Calculated properties

| crystal | space group | theory | C$_{11}$ [GPa] | C$_{12}$ [GPa] | C$_{13}$ [GPa] | C$_{22}$ [GPa] | C$_{23}$ [GPa] | C$_{33}$ [GPa] |
|---|---|---|---|---|---|---|---|---|
| BaCdO$_2$ | Pnma, #62 | r²SCAN | 161 | 63.0 | 53.3 | 148 | 70.0 | 158 |